Simulation summary

Crystal & Symmetry & Functional & Result \\
\hline
LaZn3Ga3 & P21/m & r²SCAN & absorptive part of the interband relative permittivity at 0.5 eV 69; absorptive part of the interband relative permittivity at 0.75 eV 54; absorptive part of the interband relative permittivity at 1 eV 45; absorptive part of the interband relative permittivity at 1.25 eV 41; absorptive part of the interband relative permittivity at 1.5 eV 38; absorptive part of the interband relative permittivity at 2 eV 32 \\
Ca$_2$AlSi & No. 38 & r²SCAN & absorptive part of the interband relative permittivity at 3 eV 11; absorptive part of the interband relative permittivity at 5 eV 6.1 \\
Pa$_3$Ni$_4$Si$_4$ & No. 71 & r²SCAN & absorptive part of the interband relative permittivity at 3 eV 13; absorptive part of the interband relative permittivity at 5 eV 9.1 \\
LaRhGa$_2$Al$_4$ & No. 123 & r²SCAN & absorptive part of the interband relative permittivity at 0.5 eV 52; absorptive part of the interband relative permittivity at 0.75 eV 45; absorptive part of the interband relative permittivity at 1 eV 36; absorptive part of the interband relative permittivity at 1.25 eV 28; absorptive part of the interband relative permittivity at 1.5 eV 21; absorptive part of the interband relative permittivity at 2 eV 18 \\
LaRhPdIn & No. 187 & r²SCAN & absorptive part of the interband relative permittivity at 0.5 eV 93; absorptive part of the interband relative permittivity at 0.75 eV 50; absorptive part of the interband relative permittivity at 1 eV 26; absorptive part of the interband relative permittivity at 1.25 eV 22; absorptive part of the interband relative permittivity at 1.5 eV 17; absorptive part of the interband relative permittivity at 2 eV 14 \\
Mg$_6$ZrBi & No. 38 & r²SCAN & absorptive part of the interband relative permittivity at 0.5 eV 63; absorptive part of the interband relative permittivity at 0.75 eV 55; absorptive part of the interband relative permittivity at 1 eV 44; absorptive part of the interband relative permittivity at 1.25 eV 47; absorptive part of the interband relative permittivity at 1.5 eV 39; absorptive part of the interband relative permittivity at 2 eV 28 \\
SrRu2As2 & I4/mmm & r²SCAN & absorptive part of the interband relative permittivity at 3 eV 11; absorptive part of the interband relative permittivity at 5 eV 6.9 \\
Zr$_6$RuAs$_2$ & No. 189 & r²SCAN & absorptive part of the interband relative permittivity at 0.5 eV 59; absorptive part of the interband relative permittivity at 0.75 eV 51; absorptive part of the interband relative permittivity at 1 eV 36; absorptive part of the interband relative permittivity at 1.25 eV 34; absorptive part of the interband relative permittivity at 1.5 eV 32; absorptive part of the interband relative permittivity at 2 eV 21 \\
NbFeRhPt & Pmmm & r²SCAN & absorptive part of the interband relative permittivity at 0.5 eV 19; absorptive part of the interband relative permittivity at 0.75 eV 21; absorptive part of the interband relative permittivity at 1 eV 20; absorptive part of the interband relative permittivity at 1.25 eV 27; absorptive part of the interband relative permittivity at 1.5 eV 36; absorptive part of the interband relative permittivity at 2 eV 48 \\
Ti$_8$C$_4$Bi & No. 12 & r²SCAN & absorptive part of the interband relative permittivity at 0.5 eV 58; absorptive part of the interband relative permittivity at 0.75 eV 39; absorptive part of the interband relative permittivity at 1 eV 33; absorptive part of the interband relative permittivity at 1.25 eV 25; absorptive part of the interband relative permittivity at 1.5 eV 21; absorptive part of the interband relative permittivity at 2 eV 15 \\
UHg$_2$ & No. 191 & r²SCAN & absorptive part of the interband relative permittivity at 3 eV 15; absorptive part of the interband relative permittivity at 5 eV 5.8 \\
LaSc$_3$Fe & No. 221 & r²SCAN & absorptive part of the interband relative permittivity at 3 eV 12; absorptive part of the interband relative permittivity at 5 eV 6.0 \\
Ag$_2$Zn$_2$Sn & No. 127 & r²SCAN & absorptive part of the interband relative permittivity at 0.5 eV 89; absorptive part of the interband relative permittivity at 0.75 eV 57; absorptive part of the interband relative permittivity at 1 eV 51; absorptive part of the interband relative permittivity at 1.25 eV 58; absorptive part of the interband relative permittivity at 1.5 eV 44; absorptive part of the interband relative permittivity at 2 eV 19 \\
Zr$_5$CS$_5$ & No. 12 & r²SCAN & absorptive part of the interband relative permittivity at 0.5 eV 12; absorptive part of the interband relative permittivity at 0.75 eV 11; absorptive part of the interband relative permittivity at 1 eV 17; absorptive part of the interband relative permittivity at 1.25 eV 16; absorptive part of the interband relative permittivity at 1.5 eV 21; absorptive part of the interband relative permittivity at 2 eV 13 \\
MgGaAlGe & Pm & r²SCAN & absorptive part of the interband relative permittivity at 0.5 eV 33; absorptive part of the interband relative permittivity at 0.75 eV 36; absorptive part of the interband relative permittivity at 1 eV 33; absorptive part of the interband relative permittivity at 1.25 eV 57; absorptive part of the interband relative permittivity at 1.5 eV 57; absorptive part of the interband relative permittivity at 2 eV 53 \\
Y$_2$ZnGa$_3$ & No. 156 & r²SCAN & absorptive part of the interband relative permittivity at 0.5 eV 52; absorptive part of the interband relative permittivity at 0.75 eV 24; absorptive part of the interband relative permittivity at 1 eV 26; absorptive part of the interband relative permittivity at 1.25 eV 27; absorptive part of the interband relative permittivity at 1.5 eV 19; absorptive part of the interband relative permittivity at 2 eV 21 \\
Ca$_2$Rh$_2$Sn & No. 71 & r²SCAN & absorptive part of the interband relative permittivity at 0.5 eV 33; absorptive part of the interband relative permittivity at 0.75 eV 23; absorptive part of the interband relative permittivity at 1 eV 15; absorptive part of the interband relative permittivity at 1.25 eV 15; absorptive part of the interband relative permittivity at 1.5 eV 13; absorptive part of the interband relative permittivity at 2 eV 12 \\
HfPd$_6$Cu$_5$ & No. 65 & r²SCAN & absorptive part of the interband relative permittivity at 3 eV 13; absorptive part of the interband relative permittivity at 5 eV 6.6 \\
CmSiO$_4$ & No. 141 & r²SCAN & absorptive part of the interband relative permittivity at 0.5 eV 15; absorptive part of the interband relative permittivity at 0.75 eV 10; absorptive part of the interband relative permittivity at 1 eV 7.8; absorptive part of the interband relative permittivity at 1.25 eV 3.2; absorptive part of the interband relative permittivity at 1.5 eV 3.2; absorptive part of the interband relative permittivity at 2 eV 1.9 \\
Sr$_8$Rh$_3$Ag$_2$ & No. 65 & r²SCAN & absorptive part of the interband relative permittivity at 0.5 eV 41; absorptive part of the interband relative permittivity at 0.75 eV 38; absorptive part of the interband relative permittivity at 1 eV 30; absorptive part of the interband relative permittivity at 1.25 eV 27; absorptive part of the interband relative permittivity at 1.5 eV 20; absorptive part of the interband relative permittivity at 2 eV 11 \\
RhPdSn$_4$ & No. 123 & r²SCAN & absorptive part of the interband relative permittivity at 3 eV 14; absorptive part of the interband relative permittivity at 5 eV 7.7 \\
Pd8InAl2 & C2/m & r²SCAN & absorptive part of the interband relative permittivity at 0.5 eV 61; absorptive part of the interband relative permittivity at 0.75 eV 37; absorptive part of the interband relative permittivity at 1 eV 26; absorptive part of the interband relative permittivity at 1.25 eV 25; absorptive part of the interband relative permittivity at 1.5 eV 20; absorptive part of the interband relative permittivity at 2 eV 15 \\
Ca2Rh5Ge4 & Fmmm & r²SCAN & absorptive part of the interband relative permittivity at 3 eV 9.4; absorptive part of the interband relative permittivity at 5 eV 6.8 \\
Y$_2$Ni$_4$IrGe$_3$ & No. 115 & r²SCAN & absorptive part of the interband relative permittivity at 0.5 eV 78; absorptive part of the interband relative permittivity at 0.75 eV 41; absorptive part of the interband relative permittivity at 1 eV 29; absorptive part of the interband relative permittivity at 1.25 eV 23; absorptive part of the interband relative permittivity at 1.5 eV 21; absorptive part of the interband relative permittivity at 2 eV 18 \\
SrCoB & No. 129 & r²SCAN+rVV10 & absorptive part of the interband relative permittivity at 3 eV 5.5; absorptive part of the interband relative permittivity at 5 eV 3.6 \\
SrPd$_7$Bi$_2$P$_2$ & No. 12 & r²SCAN & absorptive part of the interband relative permittivity at 3 eV 11; absorptive part of the interband relative permittivity at 5 eV 6.1 \\
Au5Bi4 & I4/mmm & r²SCAN & absorptive part of the interband relative permittivity at 3 eV 16; absorptive part of the interband relative permittivity at 5 eV 6.0 \\
HoAsSe & No. 62 & r²SCAN & absorptive part of the interband relative permittivity at 0.5 eV 19; absorptive part of the interband relative permittivity at 0.75 eV 24; absorptive part of the interband relative permittivity at 1 eV 16; absorptive part of the interband relative permittivity at 1.25 eV 19; absorptive part of the interband relative permittivity at 1.5 eV 18; absorptive part of the interband relative permittivity at 2 eV 15 \\
Li$_3$Rh$_2$Al$_4$ & No. 164 & r²SCAN & absorptive part of the interband relative permittivity at 0.5 eV 64; absorptive part of the interband relative permittivity at 0.75 eV 38; absorptive part of the interband relative permittivity at 1 eV 19; absorptive part of the interband relative permittivity at 1.25 eV 12; absorptive part of the interband relative permittivity at 1.5 eV 9.2; absorptive part of the interband relative permittivity at 2 eV 7.1 \\
Ba$_2$Pd$_4$ZnGa$_3$ & No. 115 & r²SCAN & absorptive part of the interband relative permittivity at 0.5 eV 66; absorptive part of the interband relative permittivity at 0.75 eV 41; absorptive part of the interband relative permittivity at 1 eV 35; absorptive part of the interband relative permittivity at 1.25 eV 24; absorptive part of the interband relative permittivity at 1.5 eV 21; absorptive part of the interband relative permittivity at 2 eV 11 \\
La2Ru5Ga9 & I4/mmm & r²SCAN & absorptive part of the interband relative permittivity at 3 eV 14; absorptive part of the interband relative permittivity at 5 eV 12 \\
hexagonal cerium ruthenium boride CeRu3B2 & No. 191 & r²SCAN & absorptive part of the interband relative permittivity at 3 eV 18; absorptive part of the interband relative permittivity at 5 eV 8.6 \\